Simulation summary

Compound; Space group; Functional; Result
In3Ga2AlSb6 (indium gallium aluminum antimonide); C222, #21; r2SCAN+D3(BJ)-ATM; "unit cell volume 758.7 Å³; number of formula units Z 2; volume per atom 31.61 Å³"
intermetallic Ca2Pt2Sn3; Cmcm, #63; r2SCAN+rVV10; "unit-cell volume 647.9 Å³; number of formula units Z 4"
CoZn2Sn; P42/mnm; DFT (PBEsol); "cell volume 266.6 Å³; number of formula units Z 4; volume per atom 16.66 Å³"
CaMgH4 (calcium magnesium hydride); P2_1/m, #11; DFT-LDA; cell volume V (12 atoms) 118.4 Å³